AuNi5Te8 in F-43m, #216 was studied in r²SCAN (remark: metallic, and in good metals electrons carry most of the heat), where its Pugh's ductility index (B/G) equals 3.12, its longitudinal acoustic velocity equals 3.80 km/s, its transverse sound velocity equals 1.80 km/s, its mean sound velocity v<sub>m</sub> equals 2.03 km/s, its Θ<sub>D</sub> equals 213 K and its minimum lattice thermal conductivity equals 0.51 W/m·K.
Within r²SCAN, Mg3ZrRh2 in Amm2 (remark: metallic, and in good metals electrons carry most of the heat) is found to have a Pugh's ductility index (B/G) of 1.76, a longitudinal acoustic velocity of 4.96 km/s, a transverse sound velocity of 2.82 km/s, a mean sound velocity v<sub>m</sub> of 3.14 km/s, a Θ<sub>D</sub> of 356 K and a minimum lattice thermal conductivity of 0.86 W/m·K.
monoclinic La<sub>4</sub>PNTe<sub>2</sub> in P2/m, no. 10 was studied in r2SCAN+rVV10 (remark: metallic, and in good metals electrons carry most of the heat), where its Pugh's ductility index (B/G) equals 1.87, its longitudinal acoustic velocity equals 4.50 km/s, its transverse sound velocity equals 2.51 km/s, its mean sound velocity v<sub>m</sub> equals 2.80 km/s, its Θ<sub>D</sub> equals 275 K and its minimum lattice thermal conductivity equals 0.58 W/m·K.
monoclinic La-Y-Rh compound La<sub>2</sub>Y<sub>3</sub>Rh<sub>2</sub> in C2/m, no. 12 was studied in r²SCAN (remark: metallic, and in good metals electrons carry most of the heat), where its Pugh's ductility index (B/G) equals 1.98, its longitudinal acoustic velocity equals 3.43 km/s, its transverse sound velocity equals 1.89 km/s, its mean sound velocity v<sub>m</sub> equals 2.10 km/s, its Θ<sub>D</sub> equals 205 K and its minimum lattice thermal conductivity equals 0.43 W/m·K.
Within r2SCAN+rVV10, monoclinic YCu<sub>2</sub>Te<sub>3</sub> (yttrium copper telluride) in C2/m, no. 12 is found to have a Pugh's ductility index (B/G) of 2.81, a longitudinal acoustic velocity of 3.03 km/s, a transverse sound velocity of 1.49 km/s, a mean sound velocity v<sub>m</sub> of 1.67 km/s, a Θ<sub>D</sub> of 166 K and a minimum lattice thermal conductivity of 0.37 W/m·K.
Within r²SCAN, rhombohedral Zr-Co-Ir compound Zr<sub>3</sub>Co<sub>8</sub>Ir in R3m, no. 160 (remark: metallic, and in good metals electrons carry most of the heat) is found to have a Pugh's ductility index (B/G) of 2.99, a longitudinal acoustic velocity of 5.23 km/s, a transverse sound velocity of 2.51 km/s, a mean sound velocity v<sub>m</sub> of 2.83 km/s, a Θ<sub>D</sub> of 354 K and a minimum lattice thermal conductivity of 1.0 W/m·K.
trigonal AgIn(BF<sub>4</sub>)<sub>2</sub> in P-3, no. 147 was studied in r²SCAN, where its Pugh's ductility index (B/G) equals 3.16, its longitudinal acoustic velocity equals 2.14 km/s, its transverse sound velocity equals 1.01 km/s, its mean sound velocity v<sub>m</sub> equals 1.14 km/s, its Θ<sub>D</sub> equals 137 K and its minimum lattice thermal conductivity equals 0.38 W/m·K.
rhombohedral Ru-Rh-Pd compound Ru<sub>2</sub>Rh<sub>4</sub>Pd in R-3m, no. 166 was studied in r²SCAN (remark: metallic, and in good metals electrons carry most of the heat), where its Pugh's ductility index (B/G) equals 1.83, its longitudinal acoustic velocity equals 6.22 km/s, its transverse sound velocity equals 3.50 km/s, its mean sound velocity v<sub>m</sub> equals 3.89 km/s, its Θ<sub>D</sub> equals 483 K and its minimum lattice thermal conductivity equals 1.3 W/m·K.
rhombohedral Sc<sub>4</sub>Au<sub>3</sub>Ge (scandium gold germanide) in R-3m, no. 166 was studied in r²SCAN (remark: metallic, and in good metals electrons carry most of the heat), where its Pugh's ductility index (B/G) equals 4.12, its longitudinal acoustic velocity equals 3.90 km/s, its transverse sound velocity equals 1.67 km/s, its mean sound velocity v<sub>m</sub> equals 1.89 km/s, its Θ<sub>D</sub> equals 210 K and its minimum lattice thermal conductivity equals 0.56 W/m·K.
Within r²SCAN, Na5Ho4Si4O16F in I-4 is found to have a Pugh's ductility index (B/G) of 2.12, a longitudinal acoustic velocity of 6.03 km/s, a transverse sound velocity of 3.24 km/s, a mean sound velocity v<sub>m</sub> of 3.62 km/s, a Θ<sub>D</sub> of 473 K and a minimum lattice thermal conductivity of 1.3 W/m·K.
Within r²SCAN, monoclinic La<sub>3</sub>Y<sub>2</sub>TaN<sub>6</sub> (lanthanum yttrium tantalum nitride) in C2/m, no. 12 (remark: metallic, and in good metals electrons carry most of the heat) is found to have a Pugh's ductility index (B/G) of 1.63, a longitudinal acoustic velocity of 6.27 km/s, a transverse sound velocity of 3.64 km/s, a mean sound velocity v<sub>m</sub> of 4.04 km/s, a Θ<sub>D</sub> of 485 K and a minimum lattice thermal conductivity of 1.2 W/m·K.
rhombohedral Na<sub>3</sub>VO<sub>3</sub>S in R3c, no. 161 was studied in r²SCAN, where its Pugh's ductility index (B/G) equals 2.17, its longitudinal acoustic velocity equals 4.95 km/s, its transverse sound velocity equals 2.64 km/s, its mean sound velocity v<sub>m</sub> equals 2.95 km/s, its Θ<sub>D</sub> equals 350 K and its minimum lattice thermal conductivity equals 0.90 W/m·K.